Calculated properties

Crystal; Symmetry; System; experiment; Method; Remark; Result
Pd5MgP; P4/mmm, tetragonal; dilute Mn impurity; -; r²SCAN; "it replaces Mg; with a chemical potential of -2.03 eV for the replaced atom"; solution energy E_sol (elemental solute reference) -1.45 eV
InRaSb; Pnma, orthorhombic; -; -; r2SCAN+rVV10; -; density of states at the Fermi level 0.056 per eV per atom
BaCaMg2; P4/mmm; -; -; r²SCAN; -; "closest Ca–Mg contact distance 3.44 Å; closest Ba–Mg contact distance 3.81 Å"
CrIr2Si; I4/mmm, tetragonal; -; -; r²SCAN; -; largest local spin moment inside an integration sphere 2.55 μB
GaAl2Te3; C2/m; holes; -; r2SCAN + spin-orbit coupling; -; "thermoelectric power (TEP) at 900 K with doping of 1e+18 per cubic centimetre 643 μV K⁻¹; thermoelectric power (TEP) at 900 K with doping of 1e+19 per cubic centimetre 445 μV K⁻¹; thermoelectric power (TEP) at 900 K with doping of 1e+20 per cubic centimetre 251 μV K⁻¹; thermoelectric power (TEP) at 900 K with doping of 1e+21 per cubic centimetre 87 μV K⁻¹"
C12H14CuN4O4; P2_1, monoclinic; -; -; r2SCAN+rVV10; -; "elastic stiffness C44 11.1 GPa; elastic stiffness C55 8.4 GPa; elastic stiffness C66 4.0 GPa; elastic stiffness C15 8.7 GPa; elastic stiffness C25 2.7 GPa; elastic stiffness C35 2.6 GPa"
Ga4Rh5Y2; Fmmm, orthorhombic; -; -; r²SCAN; -; atomic volume 17.8 Å³/atom
BaF4; P2_1/m, monoclinic; -; -; r²SCAN; -; m_e* (20° from [101]) 1.2 m_e
Ir4VLa2Si3; P-4m2, tetragonal; -; -; r²SCAN; -; magnitude of the spin contribution to the vanadium magnetic moment in the presence of SOC 0.88 μB
Ag2Pd3Mg; P-3m1, trigonal; -; -; GAM; -; lowest ω_opt(Γ) (< 0 if imaginary) 91.79 1/cm
Zn8VZr3; R3m, rhombohedral; -; -; r²SCAN; -; "V_zz(V) -0.29 ×10²¹ V/m²; EFG asymmetry parameter η at the V site 0.00; magnitude of e²qQ/h at the V site 0.370 MHz; highest V NQR frequency 0.079 MHz"
ZnRu5Hf4; P4/mmm, tetragonal; neutral antisite Ru on the Zn sublattice, 40-atom cell; -; optPBE-vdW; -; density of states within about 0.4 eV of the Fermi energy 0.412 states/eV per atom
SiC; P3m1; -; "SiC (phase not stated): shear modulus 187 GPa (ceramic), Young's modulus 420 GPa (fibre), Poisson's ratio 0.16 (ceramic, hot pressed), density 3.17 g/cm³ (298 K, synthetic); SiC (β (cubic), F-43m): bulk modulus 224 GPa"; r²SCAN; -; "G 202 GPa; E-modulus 468 GPa; Poisson's coefficient ν 0.16; crystal density 3.22 g/cc; bulk modulus B 228 GPa; elastic anisotropy (universal index) 0.26"
GaAuSr2; P2_1/m, monoclinic; -; -; r²SCAN; -; elastic stiffness C46 0.0 GPa
CaCu5-type LaNi5; P6/mmm; -; density 8.3 g/cm³; r²SCAN; -; "crystal density 8.56 g/cc; energy relative to the most stable decomposition products -33 meV per atom; atomisation energy per atom 4.77 eV atom⁻¹; D(E_F) 0.70 per eV per atom"
CdNa2STe; P3m1, trigonal; +1.12% shear strain between [1-100] and [0001]; -; PBEsol; -; lowest ω_opt(Γ) (< 0 if imaginary) 75.23 1/cm